RbCu2TaTe4 (Pma2), temperature: 300, bands: hse06, carriers: electrons, doping: 19 | AMSET without the carriers' screening of phonons (r2SCAN's bands fitted to HSE06's, with spin-orbit coupling) | n-type Seebeck coefficient S (10¹⁹ cm⁻³, 300 K, AMSET) -301 μV K⁻¹ | AMSET power factor at 300 K and optimal electron doping 2.4 μW/(cm K²) | peak n-type thermoelectric power factor S²σ at 300 K along the most favorable axis, from AMSET 2.9 μW/(cm K²) | n-type power factor anisotropy at 300 K (AMSET, best-axis peak over worst-axis value at the same doping) 2.0 | maximum n-type thermoelectric figure of merit at 300 K for an assumed κ$_L$ 0.06
B$_2$O$_3$ (Pbcn), temperature: 300, bands: hse06, carriers: electrons, doping: 19 | AMSET (r2SCAN's bands fitted to HSE06's, with spin-orbit coupling) | n-type Seebeck coefficient S (10¹⁹ cm⁻³, 300 K, AMSET) -235 μV K⁻¹ | peak n-type thermoelectric power factor S²σ at 300 K along the most favorable axis, from AMSET 8.3 μW/(cm K²) | n-type power factor anisotropy at 300 K (AMSET, best-axis peak over worst-axis value at the same doping) 1.6